Be2 Se5 Zn3 in No. 160, neutral antisite Be on the Zn sublattice (site 2 of 3), pure-element reservoirs, 40-atom supercell by DFT (PBEsol) → defect formation energy -0.29 eV
FeSi(100)/cubic GeTe(100) by r2SCAN+rVV10 → separation work 2.12 J m-2, shortest film–substrate distance 2.43 angstrom, interface dipole potential step ΔV 0.15 eV
C2N2O in Cmce by HSE06+D3 → onset of the high-absorption region (α ≥ 10/μm) 8.166 eV, reflectivity R(λ = 589 nm) 3.824 %, refractive index n (λ = 589 nm) 1.486, imaginary part of the refractive index at 589 nm 0.000, refractive index n (λ = 193 nm) 1.690, imaginary part of the refractive index at 193 nm 0.001
Hg1 Pd5 Se1 in No. 123, neutral Pd vacancy (12-fold site), pure-element reservoirs, 28-atom supercell by DFT (PBEsol) → defect formation energy 1.25 eV
K1 Ni1 Pa1 S4 in No. 2 by r2SCAN meta-GGA → splitting between the top valence band and the next same-spin band 0.03 eV
La4AlTe3 in P2/c by r2SCAN+rVV10 → La 5d contribution to N(E$_{F}$) in states per eV per La atom 0.52, La 4f contribution to N(E$_{F}$) in states per eV per La atom 0.085, Al 3p contribution to N(E$_{F}$) in states per eV per Al atom 0.39, Te 5s contribution to N(E$_{F}$) in states per eV per Te atom 0.003, Te 5p contribution to N(E$_{F}$) in states per eV per Te atom 0.060
C$_{15}$H$_{24}$CrN$_{3}$ in No. 146 by r2SCAN+rVV10 → B/G 2.03, longitudinal sound velocity 3.82 km/s, shear sound velocity 2.08 km/s, v$_{m}$ 2.32 km/s, characteristic Debye temperature Θ 338 K, minimal lattice thermal conductivity (k$_{min}$) 1.1 W m-1 K-1
sodium triniobate in No. 206 by HSE06 hybrid DFT (remark: without LO-TO splitting) → maximum zone-center phonon frequency (no LO-TO splitting) 840 cm^-1